Simulation summary

Compound, Symmetry, Theory, Result
Sn2CO6, C222, SevenNet-0 (machine-learned potential), conventional cell volume (Z = 2) 307.7 Å³; volume per atom 17.09 Å³
rubidium gold telluride (RbAuTe), Cmcm, r²SCAN+rVV10, cell volume 441.5 Å³; number of formula units Z 4; volume per atom 36.79 Å³
magnesium manganese germanide (MgMnGe), P4/nmm, DFT-r2SCAN, unit-cell volume 105.5 Å³; number of atoms in the cell 6
lutetium platinum silicide (LuPtSi), Fdd2, PET-MAD-S 1.6 (machine-learned potential), unit-cell volume (24 atoms) 454.3 Å³
RuAl2, I4/mmm, DFT-PBE, conventional cell volume (6 atoms) 84.57 Å³
zirconium ruthenium antimonide (ZrRuSb), F-43m, PET-MAD-S 1.6 (machine-learned potential), volume of the conventional unit cell (Z = 4) 253.3 Å³
h-BaTiO3, -, DFT-PBE, volume of the unit cell 408.6 Å³; number of formula units Z 6
brookite TiO2, Pbca, DFT-PBEsol, cell volume 255.7 Å³; number of atoms in the cell 24; volume per atom 10.65 Å³